Ge3La5 (P6_3/mcm, No. 193) / LAK / La spin moment: 0.12 μB